| crystal | symmetry | theory | result |
|---|---|---|---|
| O8 Sn3 Ti1 | Immm | r²SCAN | thermal expansion contribution to the band gap temperature coefficient at room temperature -0.05 meV/K; band gap shift due to zero-point lattice expansion -30 meV; thermal expansion contribution to the band gap renormalization at room temperature (including zero-point expansion) -36 meV |
| TaRh2Zn | I4/mmm | r²SCAN | ρ × λ (worst axis) 37.3 ×10⁻¹⁶ Ω m² |